* P-3m1 Ta2C(01-11) contact on F-43m CuBr(110): r²SCAN+rVV10 with HSE06 band edges (remark: this method failed a lab check: a barrier's change between two metals on one substrate) electron barrier height 0.729 eV, hole barrier height 1.46 eV